{"formula": "RbTl₂GaF₆", "sg": "No. 14", "xc": "r2SCAN", "4s-projected electron count per Ga site in the occupied bands": 0.4, "gallium 4s band centre (filled states only, valence band top at zero) [eV]": -5.35, "4p-projected electron count per Ga site in the occupied bands": 0.6, "gallium 4p band centre (filled states only, valence band top at zero) [eV]": -3.62, "2p-projected electron count per F site in the occupied bands": 5.6, "fluorine 2p band centre (filled states only, valence band top at zero) [eV]": -2.21}
{"formula": "CsTl(SeO₄)₂", "sg": "No. 148", "xc": "r2SCAN", "4p-projected electron count per Se site in the occupied bands": 1.4, "selenium 4p band centre (filled states only, valence band top at zero) [eV]": -4.92, "2p-projected electron count per O site in the occupied bands": 4.9, "oxygen 2p band centre (filled states only, valence band top at zero) [eV]": -1.91}